Computed values

Within EAM (force field), NiPd7Cu2Ag2 [P1] is found to have a unit cell volume of 173.1 Å³ and a number of atoms in the cell of 12. Sc2TiCu [#123] was studied in PBEsol, where its cell volume equals 72.55 Å³ and its number of formula units Z equals 1. Nb4N5 [#187] was studied in r2SCAN, where its unit cell volume equals 96.12 Å³, its number of formula units Z equals 1 and its volume per atom equals 10.68 Å³. Within PBEsol, AuInSn [Amm2] is found to have a volume of the unit cell (Z = 8) of 573.7 Å³ and a volume per atom of 23.90 Å³.